Simulation summary

Hf2TiCoV4Ge4 [Amm2] / PBEsol+DMFT / Sommerfeld coefficient γ: 18.66 mJ/(mol K²)
orthorhombic C1 Ta1 V2 [Cmcm] / r2SCAN, harmonic / first phonon band gap edge ratio from r2SCAN (upper/lower, 1 when there is no gap): 1.02 / r2SCAN ZPE: 58.4 meV per atom / r2SCAN phonon entropy S_ph(298 K): 80.8 J/(mol K)
monoclinic Ag1 Ge1 S2 Se1 [C2/m] / r2SCAN+rVV10 / distance to the convex hull: 86 meV per atom / atomization energy per atom: 3.42 eV atom⁻¹ / D(E_F): 0.48 per eV per atom / γ_band: 5.70 mJ/(mol K²) / theoretical density: 4.65 g/cm3
orthorhombic B4 Cr2 Mn1 Mo3 [Amm2] / r²SCAN / distance to the convex hull: 59 meV per atom / atomization energy per atom: 5.57 eV atom⁻¹ / D(E_F): 0.44 per eV per atom / γ_band: 10.5 mJ/(mol K²) / theoretical density: 7.95 g/cm3
L12 TaCo₃ [Pm3̄m] / r²SCAN / heat capacity C_v at 50 K: 18.0 J/(mol K) / heat capacity C_v at 100 K: 55.2 J/(mol K) / heat capacity C_v at 200 K: 84.4 J/(mol K) / heat capacity C_v at 298 K: 92.4 J/(mol K) / heat capacity C_v at 600 K: 98.0 J/(mol K) / heat capacity C_v at 1000 K: 99.2 J/(mol K)
tetragonal In2 Rh1 [P4/mmm] / PBEsol+DMFT / Sommerfeld coefficient γ: 3.534 mJ/(mol K²)
tetragonal Al5 Fe4 Ni1 [P4/mmm] / PBEsol+DMFT / Sommerfeld coefficient γ: 41.30 mJ/(mol K²)
monoclinic Co1 Cr1 In1 S3 [P2₁/m] / r²SCAN / heat capacity C_v at 50 K: 40.8 J/(mol K) / heat capacity C_v at 100 K: 81.6 J/(mol K) / heat capacity C_v at 200 K: 123.0 J/(mol K) / heat capacity C_v at 298 K: 136.8 J/(mol K) / heat capacity C_v at 600 K: 146.4 J/(mol K) / heat capacity C_v at 1000 K: 148.2 J/(mol K)
hexagonal Ga1 Hf1 Pd1 [P6̄m2] / PBEsol+DMFT / Sommerfeld coefficient γ: 4.686 mJ/(mol K²)
triclinic Ac2 Bi1 Ir1 O8 [P1̄] / r²SCAN / heat capacity C_v at 50 K: 55 J/(mol K) / heat capacity C_v at 100 K: 113 J/(mol K) / heat capacity C_v at 200 K: 197 J/(mol K) / heat capacity C_v at 298 K: 240 J/(mol K) / heat capacity C_v at 600 K: 282 J/(mol K) / heat capacity C_v at 1000 K: 293 J/(mol K)
monoclinic Cu8 K3 Se6 [C2/m] / r²SCAN / distance to the convex hull: 14 meV per atom / atomization energy per atom: 3.43 eV atom⁻¹ / D(E_F): 0.33 per eV per atom / γ_band: 13.1 mJ/(mol K²) / theoretical density: 5.30 g/cm3
orthorhombic Lu1 Ni5 Sn1 [Pnma] / r²SCAN / distance to the convex hull: 0.0 meV per atom / atomization energy per atom: 4.74 eV atom⁻¹ / D(E_F): 0.81 per eV per atom / γ_band: 13.44 mJ/(mol K²) / theoretical density: 10.18 g/cm3 / E_form (SOC): -0.332 eV atom⁻¹
MnInCrS4 [Imma] / r²SCAN / lattice vibrational entropy at 50 K: 15.4 J/(mol K) / lattice vibrational entropy at 100 K: 54.6 J/(mol K) / lattice vibrational entropy at 200 K: 134.4 J/(mol K) / lattice vibrational entropy at 298 K: 194.6 J/(mol K) / lattice vibrational entropy at 600 K: 310.1 J/(mol K) / lattice vibrational entropy at 1000 K: 397.6 J/(mol K)
monoclinic molybdenum diarsenide (MoAs2) [C2/m], at 5 GPa / PBEsol / minimum optical phonon frequency ω_min at the Γ point (imaginary modes negative): 144.3 cm-1 / average linear thermal expansion coefficient at room temperature: 6.656 ppm/K / thermodynamic Grüneisen parameter γ_th at room temperature: 1.489 / constant-pressure heat capacity at room temperature: 70.14 J/(mol K) / entropy at 298.15 K: 84.36 J/(mol K)
monoclinic Au1 Ga2 In1 [P2₁/m] / r²SCAN / distance to the convex hull: 109 meV per atom / atomization energy per atom: 2.97 eV atom⁻¹ / D(E_F): 0.32 per eV per atom / γ_band: 2.96 mJ/(mol K²) / theoretical density: 9.42 g/cm3 / E_form (SOC): -0.105 eV atom⁻¹
CdSr2RhO5 [Immm], -0.75% biaxial strain in the (001) plane / PBEsol+DMFT / Sommerfeld coefficient γ: 5.769 mJ/(mol K²)
CeEuO2Br2 [P4mm] / r2SCAN+rVV10 / distance to the convex hull: 0.0 meV per atom / atomization energy per atom: 5.66 eV atom⁻¹ / D(E_F): 1.45 per eV per atom / γ_band: 20.46 mJ/(mol K²) / theoretical density: 6.58 g/cm3
tetragonal Cl3 Cu1 H4 N1 [P4̄m2] / r²SCAN / distance to the convex hull: 14 meV per atom / atomization energy per atom: 3.12 eV atom⁻¹ / D(E_F): 0.15 per eV per atom / γ_band: 3.24 mJ/(mol K²) / theoretical density: 2.77 g/cm3; vs lab value: Cl3 Cu1 H4 N1 (P21/c): density 2.42 g/cm³
Cd3ZnO4 [Pmn21] / r²SCAN / heat capacity C_v at 50 K: 50.4 J/(mol K) / heat capacity C_v at 100 K: 88.0 J/(mol K) / heat capacity C_v at 200 K: 141.6 J/(mol K) / heat capacity C_v at 298 K: 167.2 J/(mol K) / heat capacity C_v at 600 K: 190.4 J/(mol K) / heat capacity C_v at 1000 K: 196.0 J/(mol K)
tetragonal Ca2 Sr1 Zn2 [P4/mbm] / r²SCAN / distance to the convex hull: 37 meV per atom / atomization energy per atom: 1.95 eV atom⁻¹ / D(E_F): 0.66 per eV per atom / γ_band: 7.75 mJ/(mol K²) / theoretical density: 3.25 g/cm3
hexagonal cesium manganese bromide (CsMnBr3) [P6₃/mmc] / r2SCAN+U+rVV10 / lattice vibrational entropy at 50 K: 51.5 J/(mol K) / lattice vibrational entropy at 100 K: 113.5 J/(mol K) / lattice vibrational entropy at 200 K: 191.5 J/(mol K) / lattice vibrational entropy at 298 K: 240.0 J/(mol K) / lattice vibrational entropy at 600 K: 326.0 J/(mol K) / lattice vibrational entropy at 1000 K: 389.5 J/(mol K)
orthorhombic Ag1 Cl4 Sr1 [Pmmn] / r2SCAN+rVV10 / distance to the convex hull: 46 meV per atom / atomization energy per atom: 3.43 eV atom⁻¹ / D(E_F): 0.12 per eV per atom / γ_band: 1.74 mJ/(mol K²) / theoretical density: 3.64 g/cm3
TaNi3 [Pmmn], +2% uniaxial strain along [100] / PBEsol+DMFT / Sommerfeld coefficient γ: 6.696 mJ/(mol K²)
tetragonal Mg2 Ru2 Sn1 [P4/mbm] / PBEsol+DMFT / Sommerfeld coefficient γ: 11.655 mJ/(mol K²)